Calculated properties

With r2SCAN+rVV10, we obtain for Pa-3 MgSe2(100) covered by Fm-3m CaO(100) an ideal work of separation of 0.39 J m⁻², a smallest cross-interface atomic separation of 3.12 Å and an interfacial dipole of -0.53 eV.
With r2SCAN+rVV10, we obtain for I-42d CuPN2(100) covered by P6/mmm VB2(10-11) (remark: this method failed a lab check: work of separation) an ideal work of separation of 1.83 J m⁻².
Calculations on a film of Ir(111) on Sr2TiO4(001) with r2SCAN+rVV10 (remark: the interface didn't stay intact; this method failed a lab check: a work of adhesion's change between two substrates) yield an ideal work of separation of 1.10 J m⁻², a work of adhesion (limited to the metal's work of cohesion) of 1.10 J m⁻² and a θ_c of 128 degrees.
With r2SCAN+rVV10, we obtain for Cmc21 K2Se3(110) on R-3m RbDyS2(10-14) an ideal work of separation of 0.29 J m⁻², a smallest cross-interface atomic separation of 2.97 Å and an interfacial dipole of -0.09 eV.
With r2SCAN+rVV10, we obtain for F-43m SiC(110) on Pm-3m SrTiO3(110) an ideal work of separation of 2.33 J m⁻², a smallest cross-interface atomic separation of 1.70 Å and an interfacial dipole of 2.13 eV.
Calculations on Pm-3m ScPd3(110) on P-4m2 Si3Ge(112) [diamond structure (110)] with r2SCAN+rVV10 (remark: this method failed a lab check: work of separation) yield an ideal work of separation of 3.24 J m⁻².
Calculations on P42/mnm CoGa3(111) covered by P6322 Ni3N(0001) with r2SCAN+rVV10 yield an ideal work of separation of 3.39 J m⁻², a smallest cross-interface atomic separation of 2.23 Å and a contact potential difference Φ(film) − Φ(substrate) of 1.04 eV.
Calculations on P-4m2 InGaSb2(100) [zincblende (110)] covered by I4/m Hf5Te4(110) with r2SCAN+rVV10 (remark: this method failed a lab check: work of separation) yield an ideal work of separation of 0.661 J m⁻².
Calculations on C2/c Nb2O5(111) covered by I23 Bi12SiO20(100) with r2SCAN+rVV10 yield an ideal work of separation of 1.17 J m⁻² and a smallest cross-interface atomic separation of 1.89 Å.
With r2SCAN+rVV10, we obtain for Pnma Pd3B(001) covered by P4/mmm TaRu(101) an ideal work of separation of 4.30 J m⁻², a smallest cross-interface atomic separation of 2.08 Å and a contact potential difference Φ(film) − Φ(substrate) of -0.384 eV.
Calculations on I-42d AgGaSe2(110) covered by P63/mmc Nb4AlC3(0001) with r2SCAN+rVV10 (remark: this method failed a lab check: work of separation) yield an ideal work of separation of 2.61 J m⁻².
With r2SCAN+rVV10, we obtain for a film of Ir(111) on CaWO4(001) (remark: this method failed a lab check: a work of adhesion's change between two substrates) an ideal work of separation of 0.66 J m⁻², a work of adhesion (limited to the metal's work of cohesion) of 0.66 J m⁻² and a θ_c of 141 degrees.